Simulation summary

compound, space group, system, method, result
Bi₆HgO₄(AsO₄)₄, "P1̄, No. 2", -, r2SCAN, 4s orbital population per As atom (occupied states) 0.5; band center ε_4s − E_VBM of occupied As states -8.38 eV; 4p orbital population per As atom (occupied states) 1.2; band center ε_4p − E_VBM of occupied As states -4.70 eV; 2p orbital population per O atom (occupied states) 5.0; band center ε_2p − E_VBM of occupied O states -2.45 eV
C₂₄H₁₈N₆O₂, "P1̄, No. 2", -, r²SCAN+rVV10 shifted to the HSE06 gap, "refractive index at 589 nm at 41° to the c axis 1.63; n (λ = 589 nm, E at 9° to a) 2.01; refractive index at 589 nm in a direction 34° from the b axis 2.72"
CuGaRhO₄ (copper gallium rhodium oxide), "P4₁22, No. 91", -, r2SCAN, centroid of the Cu-projected phonon DOS 145 cm⁻¹; centroid of the Ga-projected phonon DOS 228 cm⁻¹; centroid of the Rh-projected phonon DOS 259 cm⁻¹; centroid of the O-projected phonon DOS 474 cm⁻¹
SrAl₄Sb₂O₁₂, "I4/m, No. 87", negative charge carriers (e⁻), r²SCAN+SOC, thermoelectric power at 900 K and a carrier density of 1e+18 cm⁻³ -533 uV/K; thermoelectric power at 900 K and a carrier density of 1e+19 cm⁻³ -337 uV/K; thermoelectric power at 900 K and a carrier density of 1e+20 cm⁻³ -156 uV/K
SrMg₅P₄ (strontium magnesium phosphide), "P3̄m1, No. 164", +1.5% [112̄0]/[0001] shear strain, HSE06, calculated E_gap 1.88 eV
"NaCl(100) on BaO(100), fit 2", -, -, r²SCAN+rVV10, work per unit area to separate the interface into two free surfaces 0.273 J/m2; minimum interfacial distance 2.38 Å; potential step due to the interface dipole 0.686 eV
Mn4BC, P4/mbm, -, PET-OMat-S (machine-learned potential), lowest Γ-point phonon frequency excluding acoustic modes (imaginary reported as negative) 30.63 cm⁻¹
Bi2CuMnO6, C2, -, HSE06, calculated E_gap 2.08 eV
CdBe₄Te₅ (cadmium beryllium telluride), "I4̄m2, No. 119", temperature: 300 K, r²SCAN+rVV10, phononic part of the thermal conductivity 11 W/m-K; phonon thermal conductivity of the isotopically pure crystal 12 W/m-K; polycrystalline lattice thermal conductivity (100 nm grain size) 5.9 W/m-K; lattice thermal diffusivity αL 7.5 mm²/s; volumetric heat capacity at constant volume 1.46 MJ/(m³ K); anharmonic phonon linewidth as a percentage of phonon frequency (weighted by heat capacity) 0.65
BaCoF₄ (barium cobalt fluoride), "Cc, No. 9", -, r²SCAN+U shifted to the HSE06 gap, refractive index extrapolated to infinite wavelength 1.55; electronic contribution to the dielectric constant 2.39; real part of the complex refractive index at 589 nm 1.56; long-wavelength refractive-index anisotropy 0.023; birefringence at 589 nm 0.024; νd 77
AlOCl, "Pmmn, No. 59", -, HSE06+D3, calculated E_gap 7.59 eV
Hf₂Pt₉Ga intermetallic, "P4/mmm, No. 123", -, r2SCAN, Vzz(Ga) 0.28 ×10²¹ V/m²; (Vxx − Vyy)/Vzz at the Ga site 0.00; Ga quadrupolar coupling magnitude 1.17 MHz; max. NQR freq. (Ga) 0.587 MHz